At the DFT (r2SCAN) level, orthorhombic Ti₃ZnC (Cmcm) shows a 3d orbital population per Ti atom (occupied states) of 2.9, a centre of gravity of the occupied Ti 3d states with respect to the Fermi energy of -1.70 eV, a 3d orbital population per Zn atom (occupied states) of 9.9, a centre of gravity of the occupied Zn 3d states with respect to the Fermi energy of -7.08 eV, a 2p orbital population per C atom (occupied states) of 3.4 and a centre of gravity of the occupied C 2p states with respect to the Fermi energy of -3.43 eV. At the r2SCAN+rVV10 level, tetragonal Ba₅BiAs₂ (I4/mcm) shows a number of interstitial electrons per formula unit of 0.19. At the DFT (r2SCAN) level, cubic TaRuIrZn (F4̄3m) shows an interband part of Im ε(ω) at a photon energy of 0.5 eV of 16, an interband part of Im ε(ω) at a photon energy of 0.75 eV of 17, an interband part of Im ε(ω) at a photon energy of 1 eV of 20, an interband part of Im ε(ω) at a photon energy of 1.25 eV of 24, an interband part of Im ε(ω) at a photon energy of 1.5 eV of 27 and an interband part of Im ε(ω) at a photon energy of 2 eV of 27. At the r2SCAN + spin-orbit coupling level, HfFeSi (Pnma) shows a Fe orbital magnetic moment (spin quantization axis along b) of 0.091 μB.